Crystal	Space group	Case	Functional	HSE06 lattice thermal conductivity κ_lat at 300 K, averaged over x, y and z [W m⁻¹ K⁻¹]	Lattice contribution to the thermal conductivity at 300 K, minimized over direction (Boltzmann equation, HSE06 hybrid functional) [W m⁻¹ K⁻¹]	κ_ph anisotropy ratio (max/min, 300 K, HSE06-BTE)	Average phonon linewidth as a percentage of frequency at 300 K from a BTE calculation at the HSE06 level [%]	Ratio of coherences' conductivity κ_C to total lattice thermal conductivity at 300 K (Boltzmann equation, HSE06) [%]
Rb3Ca2Mo2O8(AsO4)	No. 15	temperature: 300	Boltzmann equation in the hybrid HSE06	0.86	0.68	1.60	4.60	43.19
Mg4W3Mo3O16	No. 156	temperature: 300	Boltzmann equation in the hybrid HSE06	16.3	8.20	2.48	0.72	1.91